crystal; symmetry; functional; result
V₂AgS₄; P3m1, #156; r2SCAN+rVV10; "E_hull 36 meV atom⁻¹; atomisation energy per atom 4.52 eV/atom; electronic density of states at the Fermi level N(EF) 0.30 per eV per atom; unenhanced Sommerfeld coefficient γ 4.97 mJ/(mol K²); calculated density 4.72 g/cm3"
inverse Heusler AlCoFe₂; -; r2SCAN; "E_hull 69 meV atom⁻¹; atomisation energy per atom 4.63 eV/atom; electronic density of states at the Fermi level N(EF) 0.80 per eV per atom; unenhanced Sommerfeld coefficient γ 7.52 mJ/(mol K²); calculated density 7.04 g/cm3"
MnHfGe₂; Pbam, #55; r2SCAN; "E_hull 11 meV atom⁻¹; atomisation energy per atom 4.80 eV/atom; electronic density of states at the Fermi level N(EF) 0.38 per eV per atom; unenhanced Sommerfeld coefficient γ 3.56 mJ/(mol K²); calculated density 9.82 g/cm3; energy of formation including the spin-orbit interaction -0.462 eV/atom"
Pu₂NiCaN₄; Cmcm, #63; r2SCAN; "E_hull 37 meV atom⁻¹; atomisation energy per atom 5.15 eV/atom; electronic density of states at the Fermi level N(EF) 0.25 per eV per atom; unenhanced Sommerfeld coefficient γ 4.80 mJ/(mol K²); calculated density 9.51 g/cm3; energy of formation including the spin-orbit interaction -1.155 eV/atom"
GaIn₃Au₄Sr₂; P4̄m2, #115; r2SCAN; "E_hull 45 meV atom⁻¹; atomisation energy per atom 3.33 eV/atom; electronic density of states at the Fermi level N(EF) 0.43 per eV per atom; unenhanced Sommerfeld coefficient γ 10.1 mJ/(mol K²); calculated density 9.43 g/cm3; energy of formation including the spin-orbit interaction -0.608 eV/atom"
Bi₅In₄; C2/m, #12; r2SCAN+rVV10; "E_hull 82 meV atom⁻¹; atomisation energy per atom 2.54 eV/atom; electronic density of states at the Fermi level N(EF) 0.54 per eV per atom; unenhanced Sommerfeld coefficient γ 11.52 mJ/(mol K²); calculated density 9.01 g/cm3; energy of formation including the spin-orbit interaction 0.041 eV/atom"
Zr₆SbN; R3̄, #148; r2SCAN; "E_hull 92 meV atom⁻¹; atomisation energy per atom 5.90 eV/atom; electronic density of states at the Fermi level N(EF) 0.72 per eV per atom; unenhanced Sommerfeld coefficient γ 13.52 mJ/(mol K²); calculated density 6.93 g/cm3; energy of formation including the spin-orbit interaction -0.714 eV/atom"
TiPa₂Li₃Se₆; C2/m, #12; r2SCAN; "E_hull 18 meV atom⁻¹; atomisation energy per atom 4.60 eV/atom; electronic density of states at the Fermi level N(EF) 0.34 per eV per atom; unenhanced Sommerfeld coefficient γ 9.5 mJ/(mol K²); calculated density 6.25 g/cm3; energy of formation including the spin-orbit interaction -1.487 eV/atom"
Ga₂In₂Ca₅; Cmce, #64; r2SCAN; "E_hull 95 meV atom⁻¹; atomisation energy per atom 2.75 eV/atom; electronic density of states at the Fermi level N(EF) 0.52 per eV per atom; unenhanced Sommerfeld coefficient γ 10.98 mJ/(mol K²); calculated density 3.57 g/cm3"
Ti₄CuN₂S; P6̄m2, #187; r2SCAN; "E_hull 110 meV atom⁻¹; atomisation energy per atom 5.75 eV/atom; electronic density of states at the Fermi level N(EF) 0.60 per eV per atom; unenhanced Sommerfeld coefficient γ 11.28 mJ/(mol K²); calculated density 5.35 g/cm3"
AmLaO₄; R3̄m, #166; r2SCAN; "E_hull 0.0 meV atom⁻¹; atomisation energy per atom 6.07 eV/atom; electronic density of states at the Fermi level N(EF) 0.35 per eV per atom; unenhanced Sommerfeld coefficient γ 5.04 mJ/(mol K²); calculated density 8.88 g/cm3; energy of formation including the spin-orbit interaction -3.226 eV/atom"
SnAgBa; Imm2, #44; r2SCAN; "E_hull 0.0 meV atom⁻¹; atomisation energy per atom 3.31 eV/atom; electronic density of states at the Fermi level N(EF) 0.21 per eV per atom; unenhanced Sommerfeld coefficient γ 1.50 mJ/(mol K²); calculated density 6.68 g/cm3; energy of formation including the spin-orbit interaction -0.584 eV/atom"